crystal; symmetry; functional; unit cell volume (Z = 2) [Å³]; volume per atom [Å³]
BaSrBi₂O₂S₃; Cm; HSE06; 431.4; 23.97